AgPO3 (P21/c) was studied in r²SCAN, where its Pugh's ratio B/G equals 1.66, its longitudinal speed of sound equals 3.06 km s⁻¹, its vt equals 1.77 km s⁻¹, its average sound velocity equals 1.96 km s⁻¹, its Debye temperature TD equals 247 K and its minimum lattice contribution to the thermal conductivity equals 0.66 W/m-K.

La2CoInGa (P4/mmm) was studied in r²SCAN (remark: metallic, and in good metals electrons carry most of the heat), where its Pugh's ratio B/G equals 2.35, its longitudinal speed of sound equals 3.75 km s⁻¹, its vt equals 1.96 km s⁻¹, its average sound velocity equals 2.19 km s⁻¹, its Debye temperature TD equals 221 K and its minimum lattice contribution to the thermal conductivity equals 0.49 W/m-K.

Within r²SCAN, scheelite-type NaTcO₄ (I4₁/a) is found to have a Pugh's ratio B/G of 2.03, a longitudinal speed of sound of 3.78 km s⁻¹, a vt of 2.06 km s⁻¹, an average sound velocity of 2.30 km s⁻¹, a Debye temperature TD of 286 K and a minimum lattice contribution to the thermal conductivity of 0.77 W/m-K.

CuMnHfSe4 (Imma) was studied in r²SCAN (remark: metallic, and in good metals electrons carry most of the heat), where its Pugh's ratio B/G equals 2.85, its longitudinal speed of sound equals 3.95 km s⁻¹, its vt equals 1.93 km s⁻¹, its average sound velocity equals 2.17 km s⁻¹, its Debye temperature TD equals 230 K and its minimum lattice contribution to the thermal conductivity equals 0.55 W/m-K.

Within r²SCAN, MnCo₂Al₄ (R3̄m) (remark: metallic, and in good metals electrons carry most of the heat) is found to have a Pugh's ratio B/G of 1.58, a longitudinal speed of sound of 7.27 km s⁻¹, a vt of 4.26 km s⁻¹, an average sound velocity of 4.72 km s⁻¹, a Debye temperature TD of 594 K and a minimum lattice contribution to the thermal conductivity of 1.6 W/m-K.

SrPdIn₂Ge (I4mm) was studied in r²SCAN (remark: metallic, and in good metals electrons carry most of the heat), where its Pugh's ratio B/G equals 2.28, its longitudinal speed of sound equals 3.88 km s⁻¹, its vt equals 2.04 km s⁻¹, its average sound velocity equals 2.28 km s⁻¹, its Debye temperature TD equals 237 K and its minimum lattice contribution to the thermal conductivity equals 0.54 W/m-K.

Ba2RhTaO6 (P63/mmc) was studied in r²SCAN, where its Pugh's ratio B/G equals 1.93, its longitudinal speed of sound equals 5.77 km s⁻¹, its vt equals 3.19 km s⁻¹, its average sound velocity equals 3.56 km s⁻¹, its Debye temperature TD equals 442 K and its minimum lattice contribution to the thermal conductivity equals 1.2 W/m-K.

Within r2SCAN+rVV10, Cu₃GeTe₄ (I4̄2m) (remark: metallic, and in good metals electrons carry most of the heat) is found to have a Pugh's ratio B/G of 2.82, a longitudinal speed of sound of 3.81 km s⁻¹, a vt of 1.87 km s⁻¹, an average sound velocity of 2.10 km s⁻¹, a Debye temperature TD of 211 K and a minimum lattice contribution to the thermal conductivity of 0.48 W/m-K.

Within r2SCAN+U, Ca2MnZrO6 (P21/c) is found to have a Pugh's ratio B/G of 1.78, a longitudinal speed of sound of 8.27 km s⁻¹, a vt of 4.69 km s⁻¹, an average sound velocity of 5.21 km s⁻¹, a Debye temperature TD of 686 K and a minimum lattice contribution to the thermal conductivity of 1.9 W/m-K.

Cs₄CaMg₃F₁₂ (R3̄m) was studied in r²SCAN, where its Pugh's ratio B/G equals 1.92, its longitudinal speed of sound equals 4.46 km s⁻¹, its vt equals 2.47 km s⁻¹, its average sound velocity equals 2.76 km s⁻¹, its Debye temperature TD equals 320 K and its minimum lattice contribution to the thermal conductivity equals 0.80 W/m-K.

Ca₂Pd₃Bi₂ (C2/m) was studied in r²SCAN (remark: metallic, and in good metals electrons carry most of the heat), where its Pugh's ratio B/G equals 3.86, its longitudinal speed of sound equals 3.34 km s⁻¹, its vt equals 1.47 km s⁻¹, its average sound velocity equals 1.65 km s⁻¹, its Debye temperature TD equals 173 K and its minimum lattice contribution to the thermal conductivity equals 0.43 W/m-K.

Within r2SCAN+rVV10, InSe₃ (P1) is found to have a Pugh's ratio B/G of 1.97, a longitudinal speed of sound of 2.71 km s⁻¹, a vt of 1.49 km s⁻¹, an average sound velocity of 1.66 km s⁻¹, a Debye temperature TD of 162 K and a minimum lattice contribution to the thermal conductivity of 0.34 W/m-K.

Within r²SCAN, La₄Ag₂N (C2/m) (remark: metallic, and in good metals electrons carry most of the heat) is found to have a Pugh's ratio B/G of 3.17, a longitudinal speed of sound of 3.33 km s⁻¹, a vt of 1.57 km s⁻¹, an average sound velocity of 1.77 km s⁻¹, a Debye temperature TD of 175 K and a minimum lattice contribution to the thermal conductivity of 0.40 W/m-K.

Within r²SCAN, Sr₂LaZn (P4mm) (remark: metallic, and in good metals electrons carry most of the heat) is found to have a Pugh's ratio B/G of 1.49, a longitudinal speed of sound of 3.15 km s⁻¹, a vt of 1.87 km s⁻¹, an average sound velocity of 2.07 km s⁻¹, a Debye temperature TD of 181 K and a minimum lattice contribution to the thermal conductivity of 0.33 W/m-K.

Within r²SCAN, Ba2ZnGa3 (Cm) (remark: metallic, and in good metals electrons carry most of the heat) is found to have a Pugh's ratio B/G of 1.62, a longitudinal speed of sound of 3.24 km s⁻¹, a vt of 1.88 km s⁻¹, an average sound velocity of 2.09 km s⁻¹, a Debye temperature TD of 210 K and a minimum lattice contribution to the thermal conductivity of 0.45 W/m-K.

Within r²SCAN, Ta₂MnRu (P4/mmm) (remark: metallic, and in good metals electrons carry most of the heat) is found to have a Pugh's ratio B/G of 2.34, a longitudinal speed of sound of 5.37 km s⁻¹, a vt of 2.80 km s⁻¹, an average sound velocity of 3.13 km s⁻¹, a Debye temperature TD of 379 K and a minimum lattice contribution to the thermal conductivity of 1.0 W/m-K.

Within r2SCAN+U, SnTaV₂O₈ (Cmmm) is found to have a Pugh's ratio B/G of 2.06, a longitudinal speed of sound of 7.63 km s⁻¹, a vt of 4.14 km s⁻¹, an average sound velocity of 4.62 km s⁻¹, a Debye temperature TD of 618 K and a minimum lattice contribution to the thermal conductivity of 1.8 W/m-K.